Simulation summary

Calculations on Fe3Rh2Ir3 (space group Pmmm, #47) with r2SCAN meta-GGA yield a normalized volume derivative of the magnetic moment, (V/M)(dM/dV) of 0.77 and a hydrostatic bulk modulus of 254 GPa.